Simulation summary

* RbY$_{3}$Te$_{8}$ (P2$_{1}$/c): r²SCAN+rVV10 net magnetic moment 0.00 μB per formula unit